Simulation summary

compound; symmetry; system; functional; ΔM_tot per vacancy [Bohr magnetons]
Pb2Li2S3; R-3m; neutral S-site vacancy; HSE06+D3; 0.00